DFT results

* AgGaP4 (space group P41), temperature: 300: Boltzmann equation in PET-MAD, on a structure that the potential relaxed and DFT didn't ratio of coherences' conductivity κ$_C$ to total lattice thermal conductivity at 300 K (Boltzmann equation, machine-learned force field) 2.06 %, four-phonon scattering fraction for heat-carrying phonons at 300 K (BTE, MLIP) 6.1 %, phonon MFP at 50% of cumulative κ$_L$ at 300 K from the Boltzmann transport equation with an MLIP 139.0 nm, 300 K lattice thermal conductivity (LTC) along a from the Peierls–Boltzmann equation using a machine-learned potential 5.11 W/(m K), b-axis lattice thermal conductivity at 300 K (machine-learned interatomic potential, phonon BTE) 5.11 W/(m K), κ$_{ph}$ ∥ c (300 K, BTE, ML potential) 4.13 W/(m K)
* δ-tantalum(III) nitride, single cobalt impurity atom: r²SCAN (remark: it replaces Ta; with a chemical potential of -0.6 eV for the replaced atom) E$_{sol}$ relative to the pure solute element 0.19 eV
* Sb2 Sn1 Te4 (space group R$\bar{3}$m), (01$\bar{1}$8) face: r²SCAN+rVV10 surface energy σ 0.42 J/m²
* Rh3 Zr7 (space group P6$_3$mc): r²SCAN V$_{zz}$ at the Rh nucleus 17.6 ×10²¹ V/m², (V$_{xx}$ − V$_{yy}$)/V$_{zz}$ at the Rh site 0.36
* ordered Hf$_{0.5}$Zr$_{0.5}$V$_2$ (space group F222): r²SCAN (remark: metallic, and in good metals electrons carry most of the heat) bulk-to-shear modulus ratio 3.35, longitudinal acoustic velocity 4.55 km s⁻¹, shear sound velocity 2.10 km s⁻¹, mean acoustic wave velocity 2.37 km s⁻¹, Debye characteristic temperature 274 K, minimum phonon thermal conductivity 0.74 W/(m K); vs experiment: Hf0.5Zr0.5V2 (alloy, Laves phase, Fd-3m): Debye temperature = 197 K (calorimetric)
* Fe1 O8 W2 Y1 (space group P$\bar{1}$): r²SCAN+U average partial charge on yttrium by Bader partitioning 2.29 e, average partial charge on iron by Bader partitioning 1.52 e, average partial charge on tungsten by Bader partitioning 3.01 e, average partial charge on oxygen by Bader partitioning -1.23 e
* Mg3 Se1 Sn1 Te3 (space group R3m): PBEsol theoretical band gap E$_g$ 0.18 eV
* As1 Br1 Ca4 S2 (space group I4/mmm): r²SCAN+rVV10 shifted to the HSE06 gap long-wavelength refractive index 2.31, electronic contribution to the dielectric constant 5.35, refractive index at 589 nm 2.55, double refraction at long wavelengths 0.010, Δn(589 nm) 0.065, threshold energy for direct absorption of 1 per micrometer 2.26 eV
* C$_{16}$H$_4$Cl$_4$N$_4$ (space group P$\bar{1}$), +1% biaxial strain in the (001) plane, other dimensions held: HSE06+D3(BJ) conduction-band effective mass 4.25 m0
* Ga6 Pd1 Y2 (space group Fm$\bar{3}$m): r²SCAN nearest-neighbour Pd–Ga distance 2.50 Å, nearest-neighbour Y–Ga distance 3.11 Å
* α-MoO3 (space group Pnma): r²SCAN+rVV10, harmonic (remark: without LO-TO splitting) ω$_{max}$(Γ) 1058 1/cm; vs experiment: highest zone-centre phonon = 995 cm⁻¹ (α, orthorhombic, powder, Raman-active modes only, Raman scattering)
* C13H18Cl2FeN4O (space group P1): r²SCAN+rVV10 shifted to the HSE06 gap real part of the refractive index at 589 nm with the electric field 53° off the b axis 1.60, refractive index (589 nm, 26° from c) 1.66, refractive index at 589 nm for light polarized at 43° to a 1.76
* Al9 Pt2 Sr1 (space group P6/mmm): WC N(E) within ~0.4 eV of E$_F$ 0.366 states/eV per atom
* Br8 Mn1 Na6 (space group Fm$\bar{3}$m): r²SCAN + spin-orbit coupling magnetocrystalline anisotropy energy per unit volume -0.0041 MJ/m³, E$_{MAE}$ -0.010 meV per magnetic atom
* Al2 Au1 Ba2 (space group C2/c): r²SCAN shear modulus of elasticity 13.4 GPa, tensile modulus 35.2 GPa, Poisson's ratio 0.31, crystallographic density D$_x$ 5.64 g/cm^3, B 27.5 GPa, Ranganathan–Ostoja-Starzewski anisotropy index 4.2
* Al12 Ir7 La2 (space group P$\bar{6}$): r²SCAN DOS(E$_F$) (with SOC) 0.19 per eV per atom, binding energy per atom relative to free atoms (SOC included) 5.47 eV/atom